TaW2Mo in Pmmm by r2SCAN → L* 79, CIELAB a* 2, CIELAB b* 1, colour coordinate C* (CIELAB) 2
Pa in I4/mmm by r2SCAN → L* 89, CIELAB a* 0.00, CIELAB b* 7, colour coordinate C* (CIELAB) 7